First-principles data

1. RuSn5U in P4/mmm, No. 123: GGA-PBEsol net spin moment 0.3 μB/atom
2. D019 Fe3Ga in P63/mmc, -1% uniaxial strain along [0001]: GGA-PBEsol net spin moment 1.6 μB/atom